{"compound": "InGaO2", "space_group": "R3m", "system": "atomically thin sheet, 2-layer stack", "method": "LDA", "cleavage energy [J/m²]": 0.43}